Calculated properties

Q: What does r2SCAN+rVV10 give for Ba2CaMoO6 (space group Fm-3m)?
A: The cell volume V (Z = 4) is 584.4 Å³ and the volume per atom is 14.61 Å³.

Task: estimate the rVV10 result for Sb8Te11S (space group Pm).
Answer: cell volume V 689.4 Å³, number of formula units Z 1 and volume per atom 34.47 Å³

Q: What does r2SCAN+rVV10 give for alpha-CoI2 (space group P-3m1) (remark: not the ground state)?
A: The cell volume V (Z = 1) is 92.27 Å³.

Task: estimate the DFT (r2SCAN) result for AgTlTe (space group Cmcm).
Answer: cell volume V (Z = 4) 345.5 Å³

Task: estimate the DFT (r2SCAN) result for Fe5IrB2 (space group Amm2).
Answer: cell volume V (Z = 2) 168.0 Å³ and volume per atom 10.50 Å³

Q: What does PET-OMat-S (machine-learned potential) give for Ge13Si3 (space group Cm)?
A: The cell volume V (32 atoms) is 740.5 Å³.

Q: What does PBE+U give for CaCrGeO5 (space group C2/c)?
A: The cell volume V is 389.1 Å³, the number of atoms in the cell is 32 and the volume per atom is 12.16 Å³.

Q: What does DFT (PBEsol) give for NaCdBi (space group F-43m)?
A: The cell volume V is 351.2 Å³ and the number of atoms in the cell is 12.

Task: estimate the DFT (r2SCAN) result for Ti3RhPtIn3 (space group P-6).
Answer: cell volume V 142.7 Å³ and number of formula units Z 1

Q: What does DFT (PBEsol) give for CrPd2Au6 (space group C2/m) (remark: not the ground state)?
A: The cell volume V is 289.9 Å³ and the number of atoms in the cell is 18.

Task: estimate the HSE06+D3 result for Zn4Te2SeS (space group I-42m).
Answer: cell volume V 383.2 Å³ and number of formula units Z 2

Task: estimate the r2SCAN+rVV10 result for Zr(CO3)2 (space group Pbcn).
Answer: cell volume V (Z = 4) 506.5 Å³

Q: What does DFT (PBEsol) give for Pd2P (space group Cmc21)?
A: The cell volume V (Z = 8) is 340.8 Å³ and the volume per atom is 14.20 Å³.

Q: What does DFT (r2SCAN) give for Sc5Au3 (space group P4/mmm)?
A: The cell volume V (8 atoms) is 168.4 Å³.

Q: What does DFT (PBE) give for Zr5TiV2C4N4 (space group P2/m)?
A: The cell volume V is 180.5 Å³ and the number of formula units Z is 1.

Task: estimate the DFT (r2SCAN) result for Zr5B4 (space group P-6m2).
Answer: cell volume V 264.1 Å³, number of formula units Z 2 and volume per atom 14.67 Å³

Q: What does PET-MAD-S 1.6 (machine-learned potential) give for NbO (space group Pm-3m)?
A: The cell volume V is 75.62 Å³ and the number of atoms in the cell is 6.

Q: What does DFT-LDA give for GeSi3 (space group R-3m)?
A: The cell volume V (hexagonal axes, 24 atoms) is 487.7 Å³.

Task: estimate the r2SCAN+D3(BJ) result for H3CdSI3 (space group P1).
Answer: cell volume V 231.5 Å³ and number of atoms in the cell 8

Q: What does DFT (PBEsol) give for Cu2CdGeSe2Te2 (space group C2)?
A: The cell volume V is 402.7 Å³ and the number of atoms in the cell is 16.

Task: estimate the r2SCAN+rVV10 result for Sn6SSeTe4 (space group P3m1).
Answer: cell volume V (12 atoms) 355.7 Å³

Q: What does SCAN give for HfZrN2 (space group P4/mmm)?
A: The cell volume V (4 atoms) is 46.72 Å³.

Q: What does vdW-DF2 give for Ga3Al5N7Sb (space group P3m1)?
A: The cell volume V is 222.5 Å³ and the number of formula units Z is 1.

Q: What does HSE06+D3 give for ZrSe3 (space group P21/m)?
A: The cell volume V is 193.4 Å³, the number of formula units Z is 2 and the volume per atom is 24.18 Å³.

Q: What does DFT (r2SCAN) give for LaPtInSn2 (space group P4/nmm)?
A: The cell volume V is 255.4 Å³ and the number of atoms in the cell is 10.

Q: What does DFT (r2SCAN) give for Fr2MgSn (space group Cmcm)?
A: The cell volume V is 801.4 Å³ and the number of formula units Z is 4.

Q: What does DFT (r2SCAN) give for CrMo2Co6Zn3 (space group Cmmm)?
A: The cell volume V is 280.8 Å³ and the number of formula units Z is 2.

Task: estimate the DFT (PBEsol) result for Ti2HgIBr3 (space group Cm).
Answer: cell volume V (14 atoms) 397.3 Å³

Task: estimate the DFT (PBEsol) result for Pd3Si4 (space group C2/m).
Answer: cell volume V (Z = 2) 216.5 Å³

Task: estimate the DFT (r2SCAN) result for KAgBiCl6 (space group C2).
Answer: cell volume V (18 atoms) 565.1 Å³ and volume per atom 31.39 Å³

Task: estimate the r2SCAN+rVV10 result for HgCl (space group Pm-3m).
Answer: cell volume V 45.82 Å³, number of atoms in the cell 2 and volume per atom 22.91 Å³

Q: What does DFT (r2SCAN) give for Ga2In3N5 (space group R3m)?
A: The cell volume V (hexagonal axes) is 416.7 Å³, the number of atoms in the cell is 30 and the volume per atom is 13.89 Å³.